Simulation summary

r2SCAN run on Cu4FeGe2S7 (space group C2) finished: net magnetization = 0.00 Bohr magnetons per atom
r2SCAN run on ScHf2Co (space group Pnma) finished: net magnetization = 0.00 Bohr magnetons per atom
r2SCAN+rVV10 run on cubic K2TcBr6 (space group No. 225) finished: net magnetization = 0.00 Bohr magnetons per atom
r2SCAN run on rhombohedral La2NiPt6B (space group No. 166) finished: net magnetization = 0.00 Bohr magnetons per atom
r2SCAN+rVV10 run on monoclinic AgAu6Zn2Al (space group No. 4) finished: net magnetization = 0.00 Bohr magnetons per atom
r2SCAN+rVV10 run on triclinic GeSb2Se6 (space group No. 1) finished: net magnetization = 0.00 Bohr magnetons per atom
r2SCAN run on hexagonal Ce4CuOS6 (space group No. 186) finished: net magnetization = 0.25 Bohr magnetons per atom
r2SCAN+U run on NaLaNiWO6 (space group P21/m) finished: net magnetization = 0.00 Bohr magnetons per atom
r2SCAN+U+rVV10 run on Rb2CuVCl6 (space group P-3m1) finished: net magnetization = 0.20 Bohr magnetons per atom
r2SCAN+U run on TaW3O12(NO2) (space group R-3m) finished: net magnetization = 0.00 Bohr magnetons per atom
HSE06 run on orthorhombic SrY2Se4 (space group No. 62) finished: net magnetization = 0.00 Bohr magnetons per atom
r2SCAN run on WMoO6 (space group P21/c) finished: net magnetization = 0.00 Bohr magnetons per atom
r2SCAN run on TiPt5Be4 (space group P4/mmm) finished: net magnetization = 0.00 Bohr magnetons per atom
r2SCAN run on TiV6Al (space group Amm2) finished: net magnetization = 0.10 Bohr magnetons per atom
r2SCAN run on monoclinic Co3RhSb4 (space group No. 10) finished: net magnetization = 0.00 Bohr magnetons per atom
rev-vdW-DF2 run on tetragonal Tl2Ba2CaCu2O8 (space group No. 139) finished: net magnetization = 0.00 Bohr magnetons per atom
r2SCAN run on monoclinic Ba11Fe6O8(AsO4)8 (space group No. 5) finished: net magnetization = 0.00 Bohr magnetons per atom
r2SCAN run on tetragonal AgMnOS (space group No. 129) finished: net magnetization = 0.00 Bohr magnetons per atom
r2SCAN run on tetragonal Sc2MnRu5Si2 (space group No. 127) finished: net magnetization = 0.00 Bohr magnetons per atom
r2SCAN run on tetragonal UIr2Si2 (space group No. 129) finished: net magnetization = 0.00 Bohr magnetons per atom
r2SCAN run on rhombohedral Cd3PuO6 (space group No. 148) finished: net magnetization = 0.20 Bohr magnetons per atom
r2SCAN+U run on cubic Sr2NiWO6 (space group No. 225) finished: net magnetization = 0.00 Bohr magnetons per atom
r2SCAN run on monoclinic Na2PuCl6 (space group No. 12) finished: net magnetization = 0.44 Bohr magnetons per atom
HSE06 run on monoclinic PdCrSe4 (space group No. 10), spins alternating (100) planes finished: net magnetization = 0.00 Bohr magnetons per atom
HISS run on FePtNi14 (space group Amm2) finished: net magnetization = 0.96 Bohr magnetons per atom
r2SCAN+rVV10 run on cubic Li3Bi (space group No. 225) finished: net magnetization = 0.00 Bohr magnetons per atom
r2SCAN+SOC run on hexagonal MoAu2 (space group No. 191) finished: net magnetization = 0.30 Bohr magnetons per atom
HISS run on orthorhombic Mg3MnO4 (space group No. 65) (remark: not the ground state) finished: net magnetization = 0.62 Bohr magnetons per atom
HSE06+D3 run on orthorhombic CsPrHgSe3 (space group No. 63) (remark: 4f moments left out) finished: net magnetization = 0.00 Bohr magnetons per atom
r2SCAN+U run on monoclinic BaZnFeF7 (space group No. 14) finished: net magnetization = 0.00 Bohr magnetons per atom
r2SCANh run on monoclinic Lu6In5BO18 (space group No. 8) finished: net magnetization = 0.00 Bohr magnetons per atom
r2SCAN run on TlSr2YCu2O7 (space group P4/mmm) finished: net magnetization = 0.00 Bohr magnetons per atom